Calculated properties

formula  space group  system  functional  result  measured
LiInTe$_{2}$  R$\bar{3}$m  -  DFT (PBEsol)  mass density 5.961 g cm⁻³; mean distance to the closest neighbouring atom 2.971 Å; a-axis lattice constant 4.179 Å; c 20.83 Å; mean bond length between the Li site and its 6 nearest neighbours 2.974 Å  LiInTe2 (tetragonal, I-42d): density = 4.87 g/cm³
Zr$_{3}$Ta$_{2}$Si$_{3}$  P6$_{3}$/mcm  -  DFT (PBE)  mass density 8.33 g cm⁻³; energy relative to competing phases -6 meV atom⁻¹; atomization energy per atom 6.85 eV atom⁻¹; DOS(E$_{F}$) 0.60 per eV per atom  -
BaCr$_{2}$O$_{4}$  Fd$\bar{3}$m  -  DFT (PBE)  mass density 5.36 g cm⁻³; atomization energy per atom 5.27 eV atom⁻¹  BaCr2O4 (orthorhombic): density = 4.9 g/cm³
Na$_{3}$AgCu$_{2}$O$_{6}$  C2/m  -  r2SCAN+rVV10  mass density 4.74 g cm⁻³; energy relative to competing phases 19 meV atom⁻¹; atomization energy per atom 3.72 eV atom⁻¹  -
Fe$_{3}$Be$_{2}$Ge  P$\bar{3}$m1  nonmagnetic calculation  r2SCAN meta-GGA  mass density 7.34 g cm⁻³; atomization energy per atom 4.01 eV atom⁻¹; DOS(E$_{F}$) 1.412 per eV per atom  -
Cs$_{2}$Ni$_{3}$S$_{4}$  P6$_{3}$/mmc  -  r2SCAN+rVV10  mass density 4.33 g cm⁻³; energy relative to competing phases -96 meV atom⁻¹; atomization energy per atom 4.08 eV atom⁻¹  -
PrHBr$_{2}$  P6$_{3}$/mmc  -  DFT (PBE)  mass density 4.39 g cm⁻³; energy relative to competing phases -59 meV atom⁻¹  -
BaPoO$_{3}$  Pnma  -  r2SCAN+rVV10  mass density 7.80 g cm⁻³; energy relative to competing phases -44 meV atom⁻¹; atomization energy per atom 4.68 eV atom⁻¹  -